First-principles data

compound  symmetry  method  result
ScAl6C2Te2  Pm  DFT (PBEsol)  unit cell volume 199.0 Å³; number of formula units Z 1
ordered Mg₀.₅Zn₀.₅LaSn  Immm, #71  PET-MAD-S 1.6 (machine-learned potential)  unit cell volume 331.2 Å³; number of atoms in the cell 12
WMoSSe2Te  P3m1  rev-vdW-DF2  unit cell volume (12 atoms) 251.7 Å³
platinum monogermanide (PtGe)  P6₃/mmc, #194  r2SCAN meta-GGA  unit cell volume (4 atoms) 68.52 Å³